We ran r²SCAN on Fe2HfThH6 in No. 166 and found that its E_hull is 58 meV/atom, its cohesive energy Ec is 3.94 eV per atom, its ρ is 9.66 g/cm³ and its E_form (SOC) is -0.378 eV per atom. When SrNaI2Br in No. 11 is calculated with r2SCAN+rVV10, the E_hull is 62 meV/atom, the cohesive energy Ec is 3.35 eV per atom, the ρ is 3.79 g/cm³ and the E_form (SOC) is -1.842 eV per atom. We ran r²SCAN on Cu3PmS3 in No. 148 (remark: 4f levels left out) and found that its E_hull is 16 meV/atom and its ρ is 5.65 g/cm³. We ran r²SCAN on potassium dinitramide in No. 14 and found that its E_hull is 251 meV/atom, its cohesive energy Ec is 3.77 eV per atom and its ρ is 2.24 g/cm³. When it is measured, the density is 2.201 g/cm³. We ran r²SCAN on Er2O2CN2 in No. 164 (remark: 4f levels left out) and found that its E_hull is 0.0 meV/atom and its ρ is 7.19 g/cm³. We ran r2SCAN+rVV10 on Rb2CsAt3 in No. 164 and found that its E_hull is 16 meV/atom, its ρ is 4.73 g/cm³ and its E_form (SOC) is -1.421 eV per atom. When C2H10Cl4N2Zn in P212121 is calculated with r2SCAN+rVV10, the E_hull is 54 meV/atom, the cohesive energy Ec is 3.57 eV per atom and the ρ is 1.95 g/cm³. We ran r2SCAN+rVV10 on K6AtCl5 in No. 12 and found that its E_hull is 26 meV/atom, its ρ is 2.61 g/cm³ and its E_form (SOC) is -2.109 eV per atom.